ThAl4Si2 in Cmmm, (111) surface; r2SCAN meta-GGA; vacuum work function: 4.01 eV
hafnium lanthanum oxynitride glass (Hf0.82La0.18O1.12N0.527); r2SCAN meta-GGA (remark: a learned potential made the glass); total dielectric constant (electronic + ionic): 23.709
CuMn4O8 in C2/m, No. 12; r²SCAN+U; ΔEf: -1.70 eV/atom
Co6Ge2B in Amm2, No. 38, (011) surface plane, Co termination above Ge; r2SCAN meta-GGA; surface energy per unit area: 1.51 J/m²
Gd2WO6 in P2_12_12_1, No. 19; r2SCAN meta-GGA; computed E_gap: 3.80 eV
FeGeS in P21/c, electrons; r²SCAN + spin-orbit coupling (remark: The undoped crystal's own electrons and holes change the coefficient by 10 μV/K or more up to 10¹⁹ per cm³ at 600 K and up to 10²⁰ at 900 K, and the second set's often at heavier doping and lower temperature too. Those values hang on the gap, and on giving electrons and holes the same relaxation time. r2SCAN usually makes a gap too narrow); (PF/τ)_max (300 K): 13 ×10¹⁰ W/(m K² s); (PF/τ)_max (600 K): 28 ×10¹⁰ W/(m K² s); (PF/τ)_max (900 K): 36 ×10¹⁰ W/(m K² s)
PbFCl-type neodymium oxychloride, native oxygen interstitial; r²SCAN with HSE06 band edges (remark: 4f levels left out); (0/2+) CTL above the VBM: 0.70 eV; (0/2+) CTL below the CBM: 5.37 eV; (-/0) CTL above the VBM: 3.17 eV; (-/0) CTL below the CBM: 2.90 eV; (2-/-) CTL above the VBM: 3.38 eV; (2-/-) CTL below the CBM: 2.68 eV
PtSeO4 in Cmcm, No. 63; r²SCAN+rVV10; V/N: 11.7 Å³/atom
Ge(TeO3)2 in P2_1/c, No. 14, native oxygen interstitial, in the growth that favours it most; r²SCAN with HSE06 band edges (remark: further charges may be stable); ΔHf (EF = E_VBM + Eg/2): 2.35 eV
CaAgAuSiTe3Se in P1, No. 1; TASK; hole effective mass mh* harmonically averaged over directions: 0.707 m₀
PdAs2 in Pa-3, holes; r²SCAN + spin-orbit coupling (remark: The undoped crystal's own electrons and holes change the coefficient by 10 μV/K or more up to 10²¹ per cm³ at 300 K, up to 10²¹ at 600 K and up to 10²¹ at 900 K, and the second set's often at heavier doping and lower temperature too. Those values hang on the overlap, and on giving electrons and holes the same relaxation time. r2SCAN can close a real gap. HSE06 gives these bands no gap); S (900 K, doping 1e+18 cm⁻³): 25 uV/K; S (900 K, doping 1e+19 cm⁻³): 25 uV/K; S (900 K, doping 1e+20 cm⁻³): 30 uV/K; S (900 K, doping 1e+21 cm⁻³): 60 uV/K
Ti2CuIn in P4/mmm, No. 123; Meep, on r²SCAN; ER of the wire-grid polarizer (WGP) at 248 nm: 34.8 dB; pass-axis transmittance of the wire grid at 248 nm: 46 %